- PdBaSb (P6<sub>3</sub>/mmc): PBEsol unit cell volume 174.0 Å³, number of atoms in the cell 6
- PdSr<sub>2</sub> (Fm-3m): LDA cell volume V (Z = 4) 369.1 Å³
- PtTe16S7O56 (Pm): r2SCAN+rVV10 volume of the conventional unit cell (Z = 1) 1144 Å³
- Dy2TeS2 (Pnma): HSE06 volume of the unit cell (Z = 4) 489.4 Å³
- Sn<sub>2</sub>Te<sub>5</sub> (C2/m): r2SCAN+rVV10 unit cell volume 490.0 Å³, number of atoms in the cell 14, volume per atom 35.00 Å³
- Janus PtSSe (P3m1): LDA unit cell volume 53.32 Å³, number of atoms in the cell 3, volume per atom 17.77 Å³
- K4LiCe3Se8 (R-3m): r2SCAN+rVV10 unit cell volume (hexagonal axes) 1412 Å³, number of formula units Z 3
- AgZn<sub>2</sub>W (P4/mmm): AM05 unit cell volume (4 atoms) 58.53 Å³
- SnSr<sub>4</sub>Si<sub>3</sub> (Pmm2): r²SCAN unit cell volume 236.2 Å³, number of atoms in the cell 8
- Cu<sub>15</sub>Ni (P-6m2): HSE12s volume of the unit cell 193.0 Å³, number of atoms in the cell 16
- W<sub>2</sub>TiCN<sub>2</sub> (P3m1): PET-OMat-S (machine-learned potential) volume of the unit cell (6 atoms) 62.02 Å³, volume per atom 10.34 Å³
- Li<sub>2</sub>B (Cmcm): rev-vdW-DF2 conventional cell volume 331.2 Å³, number of atoms in the cell 24, volume per atom 13.80 Å³
- Hf5Rh2In4 (Pbam): r²SCAN unit cell volume 439.8 Å³, number of atoms in the cell 22
- Ir<sub>3</sub>Rb<sub>2</sub>CsTe<sub>6</sub> (Cm): HSE06 unit cell volume (Z = 2) 715.3 Å³
- Cu<sub>2</sub>PdLa (Cmcm): r2SCAN+rVV10 volume of the conventional unit cell 303.5 Å³, number of formula units Z 4
- cubic VSrO<sub>3</sub> (Pm-3m): r²SCAN unit cell volume (5 atoms) 56.65 Å³
- GaIn<sub>2</sub>Cu<sub>3</sub>S<sub>3</sub>Se<sub>3</sub> (P31m): PBEsol volume of the unit cell 261.1 Å³, number of formula units Z 1, volume per atom 21.76 Å³
- Sn<sub>3</sub>PtBa (I4mm): r²SCAN unit-cell volume (10 atoms) 271.3 Å³
- Sn<sub>4</sub>Ir (Ccce): r²SCAN unit cell volume (Z = 4) 463.6 Å³
- ZnMgS<sub>2</sub> (R3m): OFR2 unit cell volume (hexagonal axes) 249.0 Å³, number of formula units Z 3, volume per atom 20.75 Å³
- InNiCsCl<sub>6</sub> (P312): r2SCAN+U+rVV10 cell volume V (Z = 1) 274.7 Å³
- RuCu<sub>5</sub>O<sub>4</sub> (P-1): r²SCAN unit cell volume 930.4 Å³, number of formula units Z 8
- InSc<sub>2</sub>KS<sub>4</sub> (P-6m2): r²SCAN cell volume V 182.2 Å³, number of atoms in the cell 8
- Al<sub>2</sub>CuNiPt (Cm): HISS+SOC volume of the unit cell (Z = 2) 143.5 Å³, volume per atom 14.35 Å³